Task: estimate the BEEF-vdW result for rock-salt TaC in Fm-3m, #225.
Answer: volume of the conventional unit cell (Z = 4) 89.60 Å³

Q: What does SevenNet-l3i5 (machine-learned potential) give for TiNbO4 in Cmmm?
A: The volume of the conventional unit cell (12 atoms) is 137.8 Å³.

Task: estimate the PBEsol result for Bi₂ErLi₃ in P-3m1, #164.
Answer: cell volume 132.7 Å³ and number of formula units Z 1

Q: What does r2SCAN give for BeTa₄B₇ in Cmm2, #35?
A: The unit cell volume (Z = 2) is 222.5 Å³.